Na2NiMn2O6 in C2/m by r2SCAN+U => effective density of states in the valence band at room temperature 4.3e+20 per cm³, splitting between the top valence band and the next same-spin band 0.16 eV, E_VBM − E_VBM(opposite spin) 0.54 eV
TlUSeS2 in Pmmn by r2SCAN+rVV10 => effective density of states in the valence band at room temperature 1.1e+20 per cm³, splitting between the top valence band and the next same-spin band 0.00 eV, E_VBM − E_VBM(opposite spin) 0.01 eV
monoclinic Al4Ni13O28Sb2Si2 in #12 by r2SCAN+U => effective density of states in the valence band at room temperature 3.8e+20 per cm³, splitting between the top valence band and the next same-spin band 0.15 eV, E_VBM − E_VBM(opposite spin) 0.13 eV
SrFePoO6 in C2 by r2SCAN+U => effective density of states in the valence band at room temperature 4.7e+20 per cm³, splitting between the top valence band and the next same-spin band 0.79 eV, E_VBM − E_VBM(opposite spin) 0.72 eV
RbNpS2 in R-3m by r2SCAN+rVV10 => effective density of states in the valence band at room temperature 4.8e+19 per cm³, splitting between the top valence band and the next same-spin band 0.17 eV, E_VBM − E_VBM(opposite spin) 2.32 eV
rhombohedral BrOSeU in #160 by r2SCAN+rVV10 => effective density of states in the valence band at room temperature 3e+20 per cm³, splitting between the top valence band and the next same-spin band 0.23 eV, E_VBM − E_VBM(opposite spin) 0.16 eV
rhombohedral N8Na4NpPa3 in #166 by r2SCAN meta-GGA => effective density of states in the valence band at room temperature 1.1e+20 per cm³, splitting between the top valence band and the next same-spin band 0.27 eV, E_VBM − E_VBM(opposite spin) 0.81 eV
orthorhombic F6In2O2 in #69 by r2SCAN+rVV10 => effective density of states in the valence band at room temperature 2.8e+21 per cm³, splitting between the top valence band and the next same-spin band 0.00 eV, E_VBM − E_VBM(opposite spin) 2.75 eV
rhombohedral Cs4La3NpS8 in #166 by r2SCAN+rVV10 => effective density of states in the valence band at room temperature 2.1e+20 per cm³, splitting between the top valence band and the next same-spin band 0.00 eV, E_VBM − E_VBM(opposite spin) 1.72 eV
monoclinic Cu2F6Na in #12 by r2SCAN meta-GGA => effective density of states in the valence band at room temperature 1.3e+21 per cm³, splitting between the top valence band and the next same-spin band 1.68 eV, E_VBM − E_VBM(opposite spin) 1.28 eV
SrNi(SeO4)2 in R-3 by r2SCAN+U => effective density of states in the valence band at room temperature 4.1e+20 per cm³, splitting between the top valence band and the next same-spin band 0.00 eV, E_VBM − E_VBM(opposite spin) 0.21 eV
triclinic BiO10V5 in #1 by r2SCAN+U => effective density of states in the valence band at room temperature 6.2e+19 per cm³, splitting between the top valence band and the next same-spin band 0.06 eV, E_VBM − E_VBM(opposite spin) 0.27 eV